DFT results

Compound  Symmetry  Method  Net magnetic moment [μB per formula unit]
Sr2YTaO6  I4/m  r2SCAN  0.00